Computed values

We ran DFT-LDA on TaMnRu2 (P4/mmm) (remark: other calculations of this phase find no net moment) and found that its net moment is 3.72 μB/formula unit.
When Mg₁₃Cu₁₅Be₅ (No. 156) is calculated with DFT (PBEsol), the net moment per formula unit is 0.00 μB.
When triclinic perovskite BiNiO₃ is calculated with r2SCAN meta-GGA, the magnetic moment is 0.00 μB per formula unit.
When hexagonal Laves phase Mn2Co3Ge (P63/mmc) is calculated with PBEsol+SOC, the total magnetic moment is 11.40 μB/formula unit.
When WSi₂O₆ (No. 15) is calculated with r2SCAN+U, the total magnetic moment per formula unit is 0.00 μB.
When LiScAl₂ (No. 216) is calculated with r2SCAN+rVV10, the magnetic moment is 0.00 μB per formula unit.
We ran r2SCAN+rVV10 on Mg3In5Al4C4 (P-3m1) and found that its total magnetic moment per formula unit is 0.00 μB.
When La₃FeAl₂O₉ (No. 123) is calculated with DFT-LDA (remark: doubtful: the k-mesh, or the interpolation on it, may be too coarse; another spin order may be lower), the total spin moment is 2.51 μB/formula unit.
We ran DFT (PBEsol) on hexagonal delafossite CuScO₂ and found that its total magnetization is 0.00 μB per formula unit.
When CsNdS2 (P63/mmc) is calculated with r2SCAN+rVV10 (remark: 4f moments left out), the magnetic moment is 0.00 μB per formula unit.
We ran HISS on La3UAs4 (Pm-3m) (remark: doubtful: the cells may be in different spin or electronic states, so their differences needn't come from the stated change; another spin order may be lower) and found that its net magnetic moment is 2.95 μB/formula unit.
We ran r2SCAN meta-GGA on Ba₃SrV₂O₉ (No. 194) and found that its total spin moment is 0.00 μB/formula unit.
When cubic perovskite KMnF3 (Pm-3m) is calculated with MS2 (remark: in its own antiferromagnetic order), the magnetic moment is 0.00 μB/formula unit.
When NiCoIr2O6 (Pmmm) is calculated with r2SCAN+U (remark: the magnetic order is undecided), the magnetic moment is 1.38 μB/formula unit.
When Na₂MgCl₄ (No. 55) is calculated with DFT (PBE), the total spin moment is 0.00 μB per formula unit.
When U₃SiN (No. 221) is calculated with r2SCAN meta-GGA, the magnetic moment is 0.00 μB per formula unit.